Computed values

r2SCAN+rVV10 gives InCoZrMg (space group No. 216) an electron effective mass of 1.33 electron masses.